Computed values

* CuCoAs2O7 (space group P1): r2SCAN+U largest sphere-integrated spin magnetic moment 2.57 μ_B
* MnP-type PW, uniaxial [100] strain of -2%: hybrid DFT (HSE06) near-Fermi-level density of states (DOS, window half-width ≈ 0.2 eV) 0.302 states/eV per atom
* Sc5In2Ga2 (space group Cmce): DFT (r2SCAN) DOS at EF 0.78 per eV per atom
* CaGa2Sn2Sr (space group P6_3/mmc, hexagonal): DFT (r2SCAN) interband ε2 at 3 eV 21, interband ε2 at 5 eV 7.0
* Zr5Ir (space group C2/m): DFT (r2SCAN) interband ε2 at 3 eV 15, interband ε2 at 5 eV 11
* Au3F12Li4 (space group Im-3, cubic): DFT (r2SCAN) calculated band gap 0.0 eV
* NbNi2TaV2 (space group Amm2, orthorhombic): DFT (r2SCAN) bulk modulus 216 GPa
* Br6CsDySn (space group P312, trigonal): r2SCAN+rVV10 (remark: 4f levels left out) E_hull 51 meV per atom, D_calc 4.03 g/cm^3, energy of formation including the spin-orbit interaction -1.666 eV/atom
* Ba5Se4S (space group Immm), interstitial H, in the growth that favours it most: r2SCAN+rVV10 with HSE06 band edges formation energy at the VBM for charge state +1 -0.08 eV, formation energy at the VBM for charge state -1 3.49 eV
* InScY2 (space group P2_1/m, monoclinic): DFT (r2SCAN) mean Bader effective charge QB of Y 1.12 e, mean Bader effective charge QB of Sc 0.09 e, mean Bader effective charge QB of In -2.33 e
* rhombohedral LaSb5O12 (10-14) grown on orthorhombic Y3TaO7 (100): r2SCAN+rVV10 with HSE06 band edges band offset VBM(LaSb5O12) − VBM(Y3TaO7) 0.31 eV, band offset CBM(LaSb5O12) − CBM(Y3TaO7) -0.05 eV
* Sc2WH6 (space group Fm-3m): DFT (r2SCAN) binding energy per atom relative to free atoms (SOC included) 3.74 eV/atom